Task: estimate the DFT-r2SCAN result for Ba3FeNb2O9 (P-3m1) (remark: doubtful).
Answer: density of electronic states g(E) within roughly 0.4 eV on either side of the Fermi level 0.131 states/eV per atom

Q: What does SCAN+rVV10 give for the point defect Y_Pt in Pt2Al3 (P-3m1) (1 out of 12)?
A: The density of electronic states g(E) within roughly 0.4 eV on either side of the Fermi level is 0.204 states/eV per atom.

Task: estimate the DFT-r2SCAN result for VMnFeGa (P4222) (remark: doubtful: the cell isn't fully relaxed).
Answer: density of electronic states g(E) within roughly 0.4 eV on either side of the Fermi level 0.718 states/eV per atom, spin polarisation near the Fermi level -25.55 %, highest spin moment of any atom 3.339 μB and ΔE vs. F-43m order 16.69 meV/atom

Task: estimate the HSEsol result for Al3VC2P2 (P-3m1) (on the lattice of Ti3VC2P2).
Answer: density of electronic states g(E) within roughly 0.4 eV on either side of the Fermi level 0.263 states/eV per atom

Task: estimate the DFT-HSE06 result for NbAu2 (I4/mmm).
Answer: density of electronic states g(E) within roughly 0.4 eV on either side of the Fermi level 0.567 states/eV per atom

Q: What does DFT-r2SCAN give for Au substituting for Ag in Hf2AgS4 (Fd-3m) (25% Au)?
A: The density of electronic states g(E) within roughly 0.4 eV on either side of the Fermi level is 0.363 states/eV per atom.

Task: estimate the TPSS result for MnFeB8 (P2/m).
Answer: density of electronic states g(E) within roughly 0.4 eV on either side of the Fermi level 0.234 states/eV per atom, spin polarisation near the Fermi level -8.75 % and highest spin moment of any atom 0.551 μB

Q: What does DFT-r2SCAN give for Sc7Ni2Te2 (Imm2) (uniaxial strain ε = -1.5% along [100])?
A: The density of electronic states g(E) within roughly 0.4 eV on either side of the Fermi level is 0.822 states/eV per atom, the elastic strain energy is 1.546 meV/atom and the uniaxial stress σ (positive in tension) is -1.599 GPa.

Task: estimate the DFT-r2SCAN result for Sr3Si5 (P31m).
Answer: density of electronic states g(E) within roughly 0.4 eV on either side of the Fermi level 0.291 states/eV per atom

Task: estimate the r2SCAN+rVV10 result for HfTiAsSb (P63mc).
Answer: density of electronic states g(E) within roughly 0.4 eV on either side of the Fermi level 0.634 states/eV per atom

Task: estimate the HLE17 result for the neutral point defect H_i in TbFe4Al8 (I4/mmm) (26-atom supercell).
Answer: density of electronic states g(E) within roughly 0.4 eV on either side of the Fermi level 0.605 states/eV per atom, spin polarisation near the Fermi level -52.10 %, total spin moment ms of the cell 25.95 μB and highest spin moment of any atom 5.298 μB

Q: What does DFT (LDA) give for ScIn2SiS2 (C2/c)?
A: The density of electronic states g(E) within roughly 0.4 eV on either side of the Fermi level is 0.265 states/eV per atom.

Task: estimate the DFT-PBEsol result for the point defect Mg_Zr in ZrS (P4/nmm) (with 25% magnesium).
Answer: density of electronic states g(E) within roughly 0.4 eV on either side of the Fermi level 0.354 states/eV per atom

Task: estimate the DFT-PBEsol result for the point defect Na_Ti in Ni3Sn-type Ti3In (with 16.7% sodium).
Answer: density of electronic states g(E) within roughly 0.4 eV on either side of the Fermi level 1.325 states/eV per atom

Task: estimate the WC result for Ag5In2 (Cccm).
Answer: density of electronic states g(E) within roughly 0.4 eV on either side of the Fermi level 0.315 states/eV per atom

Q: What does r2SCAN+SOC give for Ag3SbTe4 (C2/m)?
A: The density of electronic states g(E) within roughly 0.4 eV on either side of the Fermi level is 0.420 states/eV per atom.

Task: estimate the vdW-DF3-opt1 result for the point defect Tl_Al in AuAl (Pnma) (with 6.25% thallium).
Answer: density of electronic states g(E) within roughly 0.4 eV on either side of the Fermi level 0.253 states/eV per atom

Task: estimate the DFT-PBEsol result for MgZnSi (F-43m).
Answer: density of electronic states g(E) within roughly 0.4 eV on either side of the Fermi level 0.121 states/eV per atom and Γ-point frequency of the computational cell's topmost phonon branch 328.1 1/cm

Q: What does DFT-PBEsol give for Ta6V7 (R-3m)?
A: The density of electronic states g(E) within roughly 0.4 eV on either side of the Fermi level is 1.004 states/eV per atom, the GH is 57.26 GPa, the Young's modulus E in the Hill approximation is 157.5 GPa, the elastic stiffness constant C11 is 283.3 GPa, the elastic stiffness constant C12 is 173.8 GPa and the elastic stiffness constant C13 is 170.3 GPa.

Task: estimate the DFT (LDA) result for Sn5Ge11 (P1).
Answer: density of electronic states g(E) within roughly 0.4 eV on either side of the Fermi level 0.115 states/eV per atom

Q: What does DFT-r2SCAN give for Bi2Sn3Sb6 (R3m) (pressure: 1 GPa)?
A: The density of electronic states g(E) within roughly 0.4 eV on either side of the Fermi level is 0.365 states/eV per atom.

Task: estimate the DFT-r2SCAN result for ScSe (P63/mmc).
Answer: density of electronic states g(E) within roughly 0.4 eV on either side of the Fermi level 0.623 states/eV per atom

Q: What does rSCAN give for Hf3Ta2WN6 (P3m1) (+3% uniaxial strain along [11-20])?
A: The density of electronic states g(E) within roughly 0.4 eV on either side of the Fermi level is 0.327 states/eV per atom.

Task: estimate the DFT-PBEsol result for NbMoAl10 (P312).
Answer: density of electronic states g(E) within roughly 0.4 eV on either side of the Fermi level 0.428 states/eV per atom, GH 87.00 GPa, Young's modulus E in the Hill approximation 210.1 GPa, elastic stiffness constant C11 219.4 GPa, elastic stiffness constant C12 65.72 GPa and elastic stiffness constant C13 62.60 GPa